{"formula": "tetragonal Ru4Sr3O12", "sg": "I4/mmm", "xc": "DFT-HSE06", "calculated Eg (one spin channel) [eV]": 1.73}
{"formula": "monoclinic CrCu3Rb2F12", "sg": "C2/m", "xc": "DFT-HSE06", "calculated Eg (one spin channel) [eV]": 4.88}
{"formula": "tetragonal RhCuSr2O6", "sg": "I4/m", "xc": "DFT-HSE06", "calculated Eg (one spin channel) [eV]": 3.28}
{"formula": "monoclinic Np3HoNa4N8", "sg": "C2/m", "xc": "DFT-HSE06", "remark": "4f levels left out", "calculated Eg (one spin channel) [eV]": 2.22}
{"formula": "quadruple perovskite Ru4Cu3NaO12", "xc": "DFT-HSE06", "calculated Eg (one spin channel) [eV]": 2.83}
{"formula": "orthorhombic FeCoSr2O6", "sg": "Cmmm", "xc": "DFT-HSE06", "calculated Eg (one spin channel) [eV]": 1.23}
{"formula": "Sr4Ca4Mn5Fe3O24", "sg": "P1", "xc": "DFT-HSE06", "calculated Eg (one spin channel) [eV]": 2.24}
{"formula": "monoclinic V2AgCl8", "sg": "C2/m", "xc": "DFT-HSE06", "calculated Eg (one spin channel) [eV]": 4.36}
{"formula": "hexagonal CuEuSb", "sg": "P63/mmc", "xc": "DFT-HSE06", "calculated Eg (one spin channel) [eV]": 0.49}
{"formula": "Pu4Cl5F4", "sg": "I4/m", "xc": "DFT-HSE06", "calculated Eg (one spin channel) [eV]": 6.60}
{"formula": "Ac3MnRe2N8", "sg": "P-3m1", "xc": "DFT-HSE06", "calculated Eg (one spin channel) [eV]": 2.64}
{"formula": "monoclinic PaCeNa2Te4", "sg": "P2/m", "xc": "DFT-HSE06", "calculated Eg (one spin channel) [eV]": 2.09}
{"formula": "rhombohedral MnLaO3", "sg": "R-3c", "xc": "DFT-HSE06", "calculated Eg (one spin channel) [eV]": 5.25}
{"formula": "trigonal YK2Cs3F9", "sg": "P-3m1", "xc": "DFT-HSE06", "calculated Eg (one spin channel) [eV]": 8.61}
{"formula": "monoclinic PaAcK2Te4", "sg": "P2/m", "xc": "DFT-HSE06", "calculated Eg (one spin channel) [eV]": 2.31}
{"formula": "tetragonal VCoSe2", "sg": "P-4m2", "xc": "DFT-HSE06", "calculated Eg (one spin channel) [eV]": 2.24}
{"formula": "cubic Nb3InBa4O12", "sg": "Im-3m", "xc": "DFT-HSE06", "calculated Eg (one spin channel) [eV]": 4.25}
{"formula": "monoclinic ThAg3I2Cl6", "sg": "C2/m", "xc": "DFT-HSE06", "calculated Eg (one spin channel) [eV]": 3.75}
{"formula": "Fe2In2O7", "sg": "Fd-3m", "xc": "DFT-HSE06", "calculated Eg (one spin channel) [eV]": 2.21}
{"formula": "rhombohedral ScCd3Rb2F12", "sg": "R-3m", "xc": "DFT-HSE06", "calculated Eg (one spin channel) [eV]": 6.60}
{"formula": "rhombohedral FeZnLa2O6", "sg": "R-3", "xc": "DFT-HSE06", "calculated Eg (one spin channel) [eV]": 3.78}
{"formula": "rhombohedral RbK3O6", "sg": "R-3c", "xc": "DFT-HSE06", "calculated Eg (one spin channel) [eV]": 4.73}
{"formula": "cubic AlIrV2", "sg": "F-43m", "xc": "DFT-HSE06", "calculated Eg (one spin channel) [eV]": 1.15}
{"formula": "orthorhombic NiAsS", "sg": "Pmn21", "xc": "DFT-HSE06", "calculated Eg (one spin channel) [eV]": 1.17}